DFT results

HSE06 hybrid DFT gives a random alloy of Sb2S1.875Se1.125 (Pnma) a calculated band gap of 1.67 eV.

r2SCAN+U+rVV10 predicts that RbRhVCl6 (rubidium rhodium vanadium chloride) (P312) has a calculated band gap of 1.09 eV.

HSE06 hybrid DFT predicts that Ta2SiC (Immm) has a calculated band gap of 0.00 eV.

B1WC predicts that Si2C3 (C2/m) has a calculated band gap of 1.95 eV.